Computed values

TaN in P-62m, -0.8% biaxial strain in the (0001) plane
functional: DFT (r2SCAN)
remark: without LO-TO splitting
maximum zone-center phonon frequency (no LO-TO splitting): 716 cm⁻¹

In2CrPuO8 in Cmmm, #65
functional: r2SCAN+U
avg. Bader charge (In): 2.02 e
avg. Bader charge (Cr): 2.11 e
avg. Bader charge (Pu): 2.69 e
avg. Bader charge (O): -1.11 e

K2GeF8 in C2/m, #12
functional: r2SCAN shifted to the HSE06 gap
direct-transition absorption onset at α = 1 × 10⁴ cm⁻¹: 5.85 eV
calculated optical absorption onset relative to Eg: 0.03 eV
direct-transition absorption onset at α = 10 × 10⁴ cm⁻¹: 5.88 eV
optical absorption coefficient for vertical transitions at a wavelength of 589 nm: 0.00 per μm
ideal solar conversion efficiency of a 0.5 micron thick PV cell without phonon-assisted absorption: 0.0 %

AgMg2GaTe4 in I-42m, #121, point defect Li_{Mg}, Δμ at the growth limit of lowest defect ΔHf
functional: r2SCAN+rVV10 with HSE06 band edges
remark: further charges may be stable
defect formation energy ΔHD,q (q = 0, EF = EV): 0.81 eV
defect formation energy ΔHD,q (q = -1, EF = EV): 1.15 eV